First-principles data

orthorhombic Na2PtO2 (011) covered by CaCu5-type ThIr5 (11-21) by r2SCAN+rVV10 with HSE06 band edges (remark: this method failed a lab check: a barrier's change between two metals on one substrate) → electron Schottky barrier 1.83 eV, hole Schottky barrier 1.36 eV